Calculated properties

Crystal & Space group & System & Method & Mean distance from Y to its 15 nearest neighbours [Å] \\
\hline
LaYIr2Zn & Pmmm & m/n superlattice, m = 1, n = 1 & DFT-r2SCAN & 3.311 \\